thallium oxide (Tl2O) in R-3m by LAK -> a-axis lattice constant 3.663 Å, c 41.080 Å [lab value: a = 3.516, c = 37.67 Å (trigonal)]
gallium aluminum nitride (GaAlN2) in R-3m by r2SCAN -> a-axis lattice constant 2.922 Å, c 14.32 Å, crystallographic density Dx 5.868 g cm⁻³, mean distance to the closest neighbouring atom 2.052 Å, minimum distance from N to its nearest neighbors 2.037 Å, maximum distance from N to its first-shell neighbors 2.097 Å